Ti<sub>2</sub>FeB<sub>2</sub> (space group Cmmm, no. 65) / DFT-r2SCAN (remark: metallic, and in good metals electrons carry most of the heat) / bulk over shear modulus: 1.15 / longitudinal sound speed: 8.41 km/s / transverse sound speed: 5.34 km/s / mean sound speed: 5.87 km/s / Debye temperature: 800 K / minimum lattice thermal conductivity: 2.2 W/(m K)
TiTa<sub>3</sub>Cr<sub>8</sub> (space group R3m, no. 160) / DFT-r2SCAN (remark: metallic, and in good metals electrons carry most of the heat) / bulk over shear modulus: 2.77 / longitudinal sound speed: 5.98 km/s / transverse sound speed: 2.95 km/s / mean sound speed: 3.31 km/s / Debye temperature: 414 K / minimum lattice thermal conductivity: 1.2 W/(m K)
Y3Rh8Pt (space group R-3m) / DFT-r2SCAN (remark: metallic, and in good metals electrons carry most of the heat) / bulk over shear modulus: 2.77 / longitudinal sound speed: 5.11 km/s / transverse sound speed: 2.52 km/s / mean sound speed: 2.83 km/s / Debye temperature: 326 K / minimum lattice thermal conductivity: 0.85 W/(m K)
Sr<sub>2</sub>CoTeO<sub>6</sub> (space group P2<sub>1</sub>/c, no. 14) / r2SCAN+U / bulk over shear modulus: 2.43 / longitudinal sound speed: 5.99 km/s / transverse sound speed: 3.09 km/s / mean sound speed: 3.46 km/s / Debye temperature: 442 K / minimum lattice thermal conductivity: 1.2 W/(m K)
Y2MgAu2 (space group P4/mbm) / DFT-r2SCAN (remark: metallic, and in good metals electrons carry most of the heat) / bulk over shear modulus: 3.92 / longitudinal sound speed: 3.59 km/s / transverse sound speed: 1.57 km/s / mean sound speed: 1.77 km/s / Debye temperature: 184 K / minimum lattice thermal conductivity: 0.45 W/(m K)
SiAs (space group Cmc21) / r2SCAN+rVV10 / bulk over shear modulus: 1.48 / longitudinal sound speed: 4.13 km/s / transverse sound speed: 2.46 km/s / mean sound speed: 2.72 km/s / Debye temperature: 285 K / minimum lattice thermal conductivity: 0.62 W/(m K)
La<sub>2</sub>Pt<sub>4</sub>InAl<sub>3</sub> (space group P-4m2, no. 115) / DFT-r2SCAN (remark: metallic, and in good metals electrons carry most of the heat) / bulk over shear modulus: 7.85 / longitudinal sound speed: 3.71 km/s / transverse sound speed: 1.22 km/s / mean sound speed: 1.39 km/s / Debye temperature: 152 K / minimum lattice thermal conductivity: 0.46 W/(m K)
C11H10N4O3 (space group P-1) / r2SCAN+rVV10 / bulk over shear modulus: 2.40 / longitudinal sound speed: 4.23 km/s / transverse sound speed: 2.19 km/s / mean sound speed: 2.45 km/s / Debye temperature: 348 K / minimum lattice thermal conductivity: 1.1 W/(m K)
TaNi3Zn2 (space group P4/mmm) / DFT-r2SCAN (remark: metallic, and in good metals electrons carry most of the heat) / bulk over shear modulus: 2.67 / longitudinal sound speed: 5.06 km/s / transverse sound speed: 2.53 km/s / mean sound speed: 2.84 km/s / Debye temperature: 365 K / minimum lattice thermal conductivity: 1.1 W/(m K)
SbO(AsO<sub>4</sub>) (space group P2<sub>1</sub>2<sub>1</sub>2<sub>1</sub>, no. 19) / DFT-r2SCAN / bulk over shear modulus: 1.47 / longitudinal sound speed: 5.27 km/s / transverse sound speed: 3.15 km/s / mean sound speed: 3.49 km/s / Debye temperature: 428 K / minimum lattice thermal conductivity: 1.1 W/(m K)
Hf2AsN (space group R3m) / DFT-r2SCAN (remark: metallic, and in good metals electrons carry most of the heat) / bulk over shear modulus: 1.51 / longitudinal sound speed: 5.41 km/s / transverse sound speed: 3.21 km/s / mean sound speed: 3.55 km/s / Debye temperature: 426 K / minimum lattice thermal conductivity: 1.1 W/(m K)
SbBO<sub>3</sub> (space group P-1, no. 2) / r2SCAN+rVV10 / bulk over shear modulus: 1.42 / longitudinal sound speed: 3.63 km/s / transverse sound speed: 2.19 km/s / mean sound speed: 2.42 km/s / Debye temperature: 307 K / minimum lattice thermal conductivity: 0.81 W/(m K)
ZrTi<sub>2</sub>In (space group P4/mmm, no. 123) / DFT-r2SCAN (remark: metallic, and in good metals electrons carry most of the heat) / bulk over shear modulus: 3.18 / longitudinal sound speed: 4.66 km/s / transverse sound speed: 2.19 km/s / mean sound speed: 2.47 km/s / Debye temperature: 272 K / minimum lattice thermal conductivity: 0.69 W/(m K)
CaAgIn (space group Imm2) / DFT-r2SCAN (remark: metallic, and in good metals electrons carry most of the heat) / bulk over shear modulus: 2.43 / longitudinal sound speed: 3.71 km/s / transverse sound speed: 1.91 km/s / mean sound speed: 2.14 km/s / Debye temperature: 218 K / minimum lattice thermal conductivity: 0.49 W/(m K)
CaPtGa (space group P-62m, no. 189) / DFT-r2SCAN (remark: metallic, and in good metals electrons carry most of the heat) / bulk over shear modulus: 3.47 / longitudinal sound speed: 3.79 km/s / transverse sound speed: 1.73 km/s / mean sound speed: 1.95 km/s / Debye temperature: 215 K / minimum lattice thermal conductivity: 0.55 W/(m K)
Zr<sub>3</sub>Pd<sub>4</sub>Bi<sub>4</sub> (space group Pm, no. 6) / DFT-r2SCAN (remark: metallic, and in good metals electrons carry most of the heat) / bulk over shear modulus: 3.29 / longitudinal sound speed: 3.46 km/s / transverse sound speed: 1.61 km/s / mean sound speed: 1.81 km/s / Debye temperature: 191 K / minimum lattice thermal conductivity: 0.46 W/(m K)
LiCoF<sub>4</sub> (space group P2<sub>1</sub>/c, no. 14) / r2SCAN+U / bulk over shear modulus: 1.98 / longitudinal sound speed: 5.60 km/s / transverse sound speed: 3.08 km/s / mean sound speed: 3.43 km/s / Debye temperature: 464 K / minimum lattice thermal conductivity: 1.4 W/(m K)
YSc4Pt5 (space group P4/mmm) / DFT-r2SCAN (remark: metallic, and in good metals electrons carry most of the heat) / bulk over shear modulus: 2.98 / longitudinal sound speed: 4.31 km/s / transverse sound speed: 2.07 km/s / mean sound speed: 2.33 km/s / Debye temperature: 263 K / minimum lattice thermal conductivity: 0.68 W/(m K)
Ca<sub>3</sub>Au<sub>4</sub>P<sub>2</sub> (space group C2/m, no. 12) / DFT-r2SCAN (remark: metallic, and in good metals electrons carry most of the heat) / bulk over shear modulus: 2.23 / longitudinal sound speed: 3.79 km/s / transverse sound speed: 2.01 km/s / mean sound speed: 2.24 km/s / Debye temperature: 241 K / minimum lattice thermal conductivity: 0.56 W/(m K)
Ag3SiTe4 (space group I-42m) / r2SCAN+rVV10 (remark: metallic, and in good metals electrons carry most of the heat) / bulk over shear modulus: 5.55 / longitudinal sound speed: 3.22 km/s / transverse sound speed: 1.23 km/s / mean sound speed: 1.39 km/s / Debye temperature: 133 K / minimum lattice thermal conductivity: 0.33 W/(m K)
TaNiP<sub>8</sub> (space group P-31c, no. 163) / DFT-r2SCAN (remark: metallic, and in good metals electrons carry most of the heat) / bulk over shear modulus: 1.40 / longitudinal sound speed: 7.11 km/s / transverse sound speed: 4.30 km/s / mean sound speed: 4.75 km/s / Debye temperature: 571 K / minimum lattice thermal conductivity: 1.4 W/(m K)
YInTe<sub>2</sub> (space group P2/m, no. 10) / r2SCAN+rVV10 / bulk over shear modulus: 2.10 / longitudinal sound speed: 2.97 km/s / transverse sound speed: 1.60 km/s / mean sound speed: 1.79 km/s / Debye temperature: 164 K / minimum lattice thermal conductivity: 0.32 W/(m K)
K<sub>2</sub>PdP<sub>2</sub>S<sub>6</sub> (space group Pnma, no. 62) / r2SCAN+rVV10 / bulk over shear modulus: 1.83 / longitudinal sound speed: 3.33 km/s / transverse sound speed: 1.87 km/s / mean sound speed: 2.08 km/s / Debye temperature: 213 K / minimum lattice thermal conductivity: 0.46 W/(m K)
HfTa3Ga2 (space group Fmm2) / DFT-r2SCAN (remark: metallic, and in good metals electrons carry most of the heat) / bulk over shear modulus: 1.51 / longitudinal sound speed: 5.00 km/s / transverse sound speed: 2.96 km/s / mean sound speed: 3.28 km/s / Debye temperature: 377 K / minimum lattice thermal conductivity: 0.91 W/(m K)